r2SCAN with HSE06 band edges run on Cs₃ZnH₅ (space group I4/mcm), Zn self-interstitial, in equilibrium with the phases into which the crystal would decompose (remark: further charges may be stable) finished: formation energy with Fermi level in mid gap = 1.93 eV
r2SCAN with HSE06 band edges run on K₂Ag₄S₃ (space group C2/m), Sr substituting for Ag, site 4i at 0.48 0 0.87, in the growth that favours it most finished: formation energy with Fermi level in mid gap = 1.46 eV
r2SCAN+rVV10 with HSE06 band edges run on BaPdTe (space group I4₁md), Ba vacancy, in the growth that favours it most (remark: further charges may be stable) finished: formation energy with Fermi level in mid gap = 1.09 eV
r2SCAN with HSE06 band edges run on CdZnGe₂P₄ (space group I-4), Tm substituting for Cd, in the growth that favours it most finished: formation energy with Fermi level in mid gap = 1.98 eV